Computed values

- Al4Zn2Ca (Cmmm): DFT (r2SCAN) single-crystal elastic constant C11 89.7 GPa, single-crystal elastic constant C12 64.6 GPa, single-crystal elastic constant C13 57.5 GPa, single-crystal elastic constant C22 115 GPa, single-crystal elastic constant C23 45.5 GPa, single-crystal elastic constant C33 106 GPa